Simulation summary

Crystal	Space group	Functional	Result
V3Co	Pm-3n	r²SCAN	phonon-limited resistivity at 300 K 23.0 μΩ cm
Ag2VO2(AsO4)	P-1	r²SCAN	formation energy -1.42 eV/atom